DFT results

formula & symmetry & theory & result \\
\hline
tetragonal ZrGeSb & P4/nmm, tetragonal & r2SCAN meta-GGA & conventional cell volume 127.2 Å³; number of formula units Z 2; volume per atom 21.20 Å³ \\
monoclinic LiSbSeS & Pm, monoclinic & PET-OMat-S (machine-learned potential) & conventional cell volume (8 atoms) 186.2 Å³ \\
SnSi4 & R3m & PET-OMat-S (machine-learned potential) & conventional cell volume (hexagonal axes) 695.0 Å³; number of formula units Z 6; volume per atom 23.17 Å³ \\
orthorhombic Ag$_3$Sb & Pmma, orthorhombic & r2SCAN meta-GGA & conventional cell volume 157.3 Å³; number of atoms in the cell 8 \\